When Cu1 Hg2 In1 S4 (space group Cm) (ε_biax = -1.2% in the (100) plane) is calculated with r²SCAN, the longest S–neighbour distance in the first coordination sphere is 2.622 Å and the (100) out-of-plane strain is 0.958 %.
When AgAlS2 (space group Pna21) (at 4 GPa) is calculated with r²SCAN, the longest S–neighbour distance in the first coordination sphere is 2.535 Å and the dilatation ΔV/V is -5.079 %.